First-principles data

SnFe13La6 (I4/mcm, no. 140) by r²SCAN => Fe–Fe nearest-neighbor distance 2.43 angstrom, first-neighbor distance r(La–Fe) 3.15 angstrom, first-neighbor distance r(La–Sn) 3.44 angstrom
Ag3Mg (P6_3/mmc, no. 194) by r²SCAN => Ag–Ag nearest-neighbor distance 2.91 angstrom, first-neighbor distance r(Mg–Ag) 2.91 angstrom
ThNH (F-43m) by r²SCAN => first-neighbor distance r(Th–H) 2.42 angstrom, first-neighbor distance r(Th–N) 2.42 angstrom
NaPdSnO4 (Imma) by r²SCAN => first-neighbor distance r(Pd–O) 2.06 angstrom, first-neighbor distance r(Sn–O) 2.07 angstrom, first-neighbor distance r(Na–O) 2.19 angstrom